Within PET-MAD-S 1.6+D3(BJ) (machine-learned potential), orthorhombic HgGeSe [Pmn2_1] is found to have a cell volume (Z = 2) of 155.9 Å³.

Within SevenNet-l3i5 (machine-learned potential), cubic Cr-Mo compound Cr3Mo5 [Im-3m] is found to have a cell volume of 228.9 Å³ and a number of formula units Z of 2.